Ba0.25Sr0.75MoO4 [I41/a, #88], substitutionally disordered alloy
functional: HSE06
calculated electronic band gap E_g with SOC included: 5.33 eV
calculated band gap bowing parameter: 0.03 eV

hexagonal Ba2CrTaO6 [P63/mmc, #194], 300 K
functional: r²SCAN+U
median free path ℓ of the phonons that carry heat: 60 nm
median v_g (heat carriers): 3.1 km s⁻¹
median lifetime of the phonons responsible for heat conduction: 17 ps

trigonal MgGa2H2F6 [P-3m1, #164]
functional: r²SCAN+rVV10 shifted to the HSE06 gap
ordinary refractive index at 589 nm: 1.42
n_c(589 nm): 1.44

Sb4Se3S3 [Pmc21]
functional: r²SCAN+rVV10
m_e* (DOS): 1.1 m_e
effective density of states at the conduction band edge at 300 K: 2.9e+19 cm^-3
splitting between the lowest and second-lowest conduction bands: 0.00 eV
effective mass of holes: 1.3 m_e
DOS effective mass m*_DOS (holes): 3.2 m_e
effective density of states for holes at T = 300 K: 1.4e+20 cm^-3

F-43m AlAs (110)/Fd-3m MgAl2O4 (110) heterojunction
functional: r²SCAN+rVV10 with HSE06 band edges
valence band offset E_v(film) − E_v(substrate): 3.80 eV
conduction band offset E_c(film) − E_c(substrate): -1.49 eV

P63mc BeO (0001)A/Pnma LaGaO3 (110) heterojunction
functional: r²SCAN+rVV10 with HSE06 band edges
valence band offset E_v(film) − E_v(substrate): -3.48 eV
conduction band offset E_c(film) − E_c(substrate): 0.615 eV

cubic La3Pd3Sb4 [I-43d, #220]
functional: r²SCAN+rVV10
G-modulus: 22.2 GPa
modulus of elasticity: 60.8 GPa
Poisson's coefficient ν: 0.37
density ρ: 8.14 g/cm3
incompressibility K: 78.7 GPa
A^U: 0.01

alpha-GaPO4
functional: r2SCAN
valence-band separation E_v1 − E_v2: 0.00 eV

orthorhombic HgNiF2 [Fdd2, #43]
functional: r²SCAN+U shifted to the HSE06 gap
n_∞: 2.24
ε_∞: 5.01
n(589 nm): 2.47
static electronic birefringence: 0.078
birefringence at a wavelength of 589 nm: 0.082
direct absorption edge (α = 1 μm⁻¹): 1.68 eV

Sc4AsSe3 [I4/mmm]
functional: r2SCAN
ω_p: 4.57 eV
rms Fermi velocity ⟨v_F²⟩^(1/2): 6.05 ×10⁵ m/s
resistivity–mean free path product (ρλ): 14.9 ×10⁻¹⁶ Ω m²
minimum unscreened plasma frequency: 2.69 eV
ħω_p (max): 5.27 eV
best-axis ρλ: 11.4 ×10⁻¹⁶ Ω m²

monoclinic Eu2Y2Se5 [C2/m, #12]
functional: r2SCAN
density ρ: 5.59 g/cm3
energy relative to competing phases: 36 meV atom⁻¹
cohesive energy of the solid: 5.04 eV per atom
DOS at the Fermi level: 0.18 per eV per atom

Ca3In2Br8 [C2/m]
functional: r²SCAN+SOC
magnitude of the valence-band spin splitting: 0.00 meV
coefficient α of the SOC-induced valence-band spin splitting: 0.00 eV Å
conduction-band spin splitting: 0.00 meV
coefficient α of the linear-in-k spin splitting in the conduction band: 0.00 eV Å

Ru2TaSn [I4/mmm]
functional: r2SCAN
Fermi-level density of states: 0.34 per eV per atom

BaNiCl6 [R-3m], at 1 GPa
functional: HSE06
onset of the high-absorption region (α ≥ 10/μm): 1.623 eV
reflectivity R(λ = 589 nm): 36.65 %
n(589 nm): 3.235
imaginary part of the refractive index at 589 nm: 1.578
n(193 nm): 1.426
imaginary part of the refractive index at 193 nm: 0.019

non-crystalline Al0.5Si0.5O1.295N0.304
functional: r²SCAN+rVV10
remark: a learned potential made the glass
constant-volume specific heat (harmonic approximation, 100 K): 0.225 J/(g K)
constant-volume specific heat (harmonic approximation, 150 K): 0.388 J/(g K)
constant-volume specific heat (harmonic approximation, 200 K): 0.531 J/(g K)
constant-volume specific heat (harmonic approximation, 250 K): 0.652 J/(g K)
constant-volume specific heat (harmonic approximation, 300 K): 0.751 J/(g K)
constant-volume specific heat (harmonic approximation, 400 K): 0.895 J/(g K)

orthorhombic Sc6InAl5 [Immm, #71]
functional: r2SCAN
mean Sc Bader volume: 12.8 Å³
mean In Bader volume: 28.8 Å³
mean Al Bader volume: 26.2 Å³